Simulation summary

rhombohedral CuIn (space group R-3m) by PBE+SOC => conventional cell volume (hexagonal axes, Z = 3) 111.7 Å³
orthorhombic CuNb<sub>3</sub>PS<sub>4</sub> (space group Pmm2) by r2SCAN => conventional cell volume (18 atoms) 321.1 Å³
HfW2S8 (space group P-3m1) by HSE06+D3 (remark: doubtful: it relaxed to a cell whose proportions differ from the given one's by over 8%) => conventional cell volume 302.1 Å³, number of atoms in the cell 11
antifluorite Cu<sub>2</sub>Te by HSE06+D3 => conventional cell volume (12 atoms) 220.0 Å³
tetragonal NiCuAl<sub>3</sub> (space group I4mm) by PET-OMat-S (machine-learned potential) => conventional cell volume (Z = 2) 134.9 Å³, volume per atom 13.49 Å³
tetragonal La<sub>2</sub>AlGaSe<sub>6</sub> (space group P4/mmm) by MACE-MPA-0 (machine-learned potential) => conventional cell volume 241.6 Å³, number of formula units Z 1
tetragonal KYSn<sub>2</sub>O<sub>6</sub> (space group P4/mmm) by PET-OMAD-S (machine-learned potential) => conventional cell volume 130.1 Å³, number of formula units Z 1
triclinic CuWS<sub>4</sub> (space group P-1) by LDA => conventional cell volume 213.7 Å³, number of formula units Z 2
tetragonal HfTiO<sub>4</sub> (space group I-4m2) by SevenNet-l3i5 (machine-learned potential) => conventional cell volume (12 atoms) 155.5 Å³
trigonal HgZnS<sub>2</sub> (space group P3m1) by SevenNet-l3i5 (machine-learned potential) => conventional cell volume 94.07 Å³, number of atoms in the cell 4, volume per atom 23.52 Å³
Ga4Sn2TeS (space group I-4) by TM => conventional cell volume 429.7 Å³, number of formula units Z 2
In4C3 (space group R-3m) by r2SCAN-L => conventional cell volume (hexagonal axes) 360.9 Å³, number of formula units Z 3
orthorhombic VNi<sub>6</sub>Rh (space group Cmmm) by r2SCAN => conventional cell volume (Z = 2) 178.7 Å³
orthorhombic PbRuO<sub>4</sub> (space group Cmmm) by PBE => conventional cell volume 155.6 Å³, number of atoms in the cell 12
orthorhombic La<sub>3</sub>ThO<sub>6</sub>I (space group Cmcm) by r2SCAN => conventional cell volume (132 atoms) 2769 Å³, volume per atom 20.98 Å³
monoclinic Sc<sub>2</sub>Pd<sub>4</sub>ZnIn (space group C2) by r2SCAN => conventional cell volume (Z = 6) 801.0 Å³, volume per atom 16.69 Å³